First-principles data

| crystal | space group | measured | method | remark | result |
|---|---|---|---|---|---|
| LiMnNiO6Ru | R3 | - | r²SCAN+U | - | largest local moment 2.60 μB; magnetization 0.48 T; lowest energy among non-FM spin configurations, referenced to FM -105 meV per magnetic atom |
| FeGaIr2 | Fm-3m | - | r²SCAN | - | largest local moment 3.40 μB; magnetization 0.97 T; magnitude of the spin polarisation of the Fermi-level density of states 69 %; lowest energy among non-FM spin configurations, referenced to FM 96 meV per magnetic atom |
| CrDyO4 | I4_1/amd | CrDyO4 (scheelite, I41/a): ordered moment 9.67 μB (for Dy, 1.2 K, neutron powder diffraction) | HSE06 | 4f moments left out | largest local moment 0.77 μB; magnetization 0.15 T; lowest energy among non-FM spin configurations, referenced to FM 1 meV per magnetic atom |
| HfWO4 | P21 | - | r²SCAN+U | the magnetic order is undecided | largest local moment 0.98 μB; magnetization 0.32 T; lowest energy among non-FM spin configurations, referenced to FM 0.0 meV per magnetic atom |
| Cr2CuV | P4/mmm | - | r²SCAN | - | largest local moment 2.70 μB; magnetization 0.82 T; magnitude of the spin polarisation of the Fermi-level density of states 54 % |
| Sc2CoP | Amm2 | - | r²SCAN | - | largest local moment 1.23 μB; magnetization 0.00 T; magnitude of the spin polarisation of the Fermi-level density of states 0.00 %; lowest energy among non-FM spin configurations, referenced to FM -16.3 meV per magnetic atom |
| PaCoSn | F-43m | - | r²SCANh | - | largest local moment 1.06 μB; magnetization 0.00 T |
| Ta2Ni3Zn | P63/mmc | - | r²SCAN | the magnetic order is undecided | largest local moment 0.37 μB; magnetization 0.26 T; magnitude of the spin polarisation of the Fermi-level density of states 18 %; lowest energy among non-FM spin configurations, referenced to FM 4 meV per magnetic atom |
| Ba3Fe2O6 | P2_1/c | - | r²SCAN | - | largest local moment 3.51 μB; magnetization 0.00 T; lowest energy among non-FM spin configurations, referenced to FM -162 meV per magnetic atom |
| BGdMgO4 | Pnma | - | r²SCAN | the magnetic order is undecided | largest local moment 6.84 μB; magnetization 0.00 T; lowest energy among non-FM spin configurations, referenced to FM 0.0 meV per magnetic atom |
| MoO2Sc | C2/c | - | r²SCAN+U | - | largest local moment 2.13 μB; magnetization 0.00 T; lowest energy among non-FM spin configurations, referenced to FM -567 meV per magnetic atom |
| CuMn | P4/mmm | - | r²SCAN | - | largest local moment 3.92 μB; magnetization 0.00 T; magnitude of the spin polarisation of the Fermi-level density of states 0.00 %; lowest energy among non-FM spin configurations, referenced to FM -20 meV per magnetic atom |
| Pt3Au | P-3m1 | - | r²SCAN | the magnetic order is undecided | largest local moment 0.34 μB; magnetization 0.13 T; magnitude of the spin polarisation of the Fermi-level density of states 18 %; lowest energy among non-FM spin configurations, referenced to FM 1 meV per magnetic atom |
| VO | Pmmn | - | r²SCAN | - | largest local moment 2.05 μB; magnetization 0.00 T; lowest energy among non-FM spin configurations, referenced to FM -455 meV per magnetic atom |
| Cu2FeInSe4 | P-4m2 | - | r²SCAN | - | largest local moment 3.46 μB; magnetization 0.00 T; lowest energy among non-FM spin configurations, referenced to FM -332 meV per magnetic atom |
| Ca2MoNiO6 | C2/m | - | r²SCAN+U | - | largest local moment 1.69 μB; magnetization 0.00 T; lowest energy among non-FM spin configurations, referenced to FM -16 meV per magnetic atom |
| NiPd4Pt2 | I4/mmm | - | r²SCAN | - | largest local moment 1.11 μB; magnetization 0.38 T; magnitude of the spin polarisation of the Fermi-level density of states 61 %; lowest energy among non-FM spin configurations, referenced to FM 38 meV per magnetic atom |
| Fe8O24V7 | R3 | - | r²SCAN+U | - | largest local moment 3.88 μB; magnetization 0.84 T; lowest energy among non-FM spin configurations, referenced to FM -122 meV per magnetic atom |
| Co3Te4 | Fd-3m | - | r²SCAN | - | largest local moment 1.83 μB; magnetization 0.00 T; magnitude of the spin polarisation of the Fermi-level density of states 0.00 %; lowest energy among non-FM spin configurations, referenced to FM -14 meV per magnetic atom |
| AgCrO4 | P-1 | - | r²SCAN+U | - | largest local moment 0.38 μB; magnetization 0.00 T; lowest energy among non-FM spin configurations, referenced to FM -32 meV per magnetic atom |
| Ti2Co3RhIn2 | P-4m2 | - | r²SCAN | - | largest local moment 1.53 μB; magnetization 0.00 T; magnitude of the spin polarisation of the Fermi-level density of states 0.00 %; lowest energy among non-FM spin configurations, referenced to FM -59 meV per magnetic atom |
| Mn3Si | I4/mmm | Mn3Si (D0_3, Fm-3m): ordered moment 0.19 μB (for Mn, 4.2 K, B/D sites) | r²SCAN+rVV10 | - | largest local moment 3.29 μB; magnetization 0.26 T; magnitude of the spin polarisation of the Fermi-level density of states 77 %; lowest energy among non-FM spin configurations, referenced to FM -152.8 meV per magnetic atom |
| TiVO4 | C2221 | - | r²SCANh | - | largest local moment 0.76 μB; magnetization 0.17 T; lowest energy among non-FM spin configurations, referenced to FM 12 meV per magnetic atom |
| CoPd | P-6m2 | CoPd (phase not stated): saturation moment per atom 1.16 μB; CoPd (phase not stated): ordered moment 2 μB (for Co, neutron diffraction) | OFR2 | - | largest local moment 2.01 μB; magnetization 1.00 T; magnitude of the spin polarisation of the Fermi-level density of states 72 %; lowest energy among non-FM spin configurations, referenced to FM 136 meV per magnetic atom |
| pyrite-type CoSe2 | - | - | r²SCAN+rVV10 | - | largest local moment 1.09 μB; magnetization 0.23 T; magnitude of the spin polarisation of the Fermi-level density of states 97 %; lowest energy among non-FM spin configurations, referenced to FM 98.8 meV per magnetic atom |
| CoHf2Nb7Ti2 | P4/mmm | - | r²SCAN | the magnetic order is undecided | largest local moment 1.39 μB; magnetization 0.00 T; magnitude of the spin polarisation of the Fermi-level density of states 0.00 %; lowest energy among non-FM spin configurations, referenced to FM -0.4 meV per magnetic atom |
| CTiV2 | P4/nmm | - | r²SCAN | - | largest local moment 0.98 μB; magnetization 0.00 T; magnitude of the spin polarisation of the Fermi-level density of states 0.00 %; lowest energy among non-FM spin configurations, referenced to FM -63 meV per magnetic atom |
| GeMn2 | P6_3/mmc | - | r²SCAN | - | largest local moment 3.69 μB; magnetization 0.00 T; magnitude of the spin polarisation of the Fermi-level density of states 0.00 %; lowest energy among non-FM spin configurations, referenced to FM -58 meV per magnetic atom |
| Si3Ti7 | P-1 | - | r²SCAN | - | largest local moment 0.33 μB; magnetization 0.00 T; magnitude of the spin polarisation of the Fermi-level density of states 0.00 %; lowest energy among non-FM spin configurations, referenced to FM -5 meV per magnetic atom |
| Cr2Nb16O14TiV | P4/mmm | - | r²SCAN | the magnetic order is undecided | largest local moment 2.83 μB; magnetization 0.00 T; magnitude of the spin polarisation of the Fermi-level density of states 0.00 %; lowest energy among non-FM spin configurations, referenced to FM -4 meV per magnetic atom |
| BaLaMgO6Ru | R3 | - | r²SCAN+rVV10 | - | largest local moment 1.52 μB; magnetization 0.00 T; lowest energy among non-FM spin configurations, referenced to FM -34 meV per magnetic atom |
| Co2PtGe | I-4m2 | - | r²SCAN | - | largest local moment 1.72 μB; magnetization 0.63 T; magnitude of the spin polarisation of the Fermi-level density of states 51 %; lowest energy among non-FM spin configurations, referenced to FM 14 meV per magnetic atom |